First-principles data

Formula; Space group; Functional; Result
CaBi2Te4; #166; HSE06; calculated smallest direct band-gap energy E_g,dir 1.11 eV
NaMoO2; #194; r2SCAN+U; calculated smallest direct band-gap energy E_g,dir 3.07 eV
Ag3P11; #8; HSE06; "calculated smallest direct band-gap energy E_g,dir 1.86 eV; calculated electronic band gap E_g with SOC included 1.44 eV"
YScCS; #160; HSE06; "calculated smallest direct band-gap energy E_g,dir 0.97 eV; calculated electronic band gap E_g with SOC included 0.36 eV; calculated lowest direct energy gap with spin–orbit effects 0.96 eV"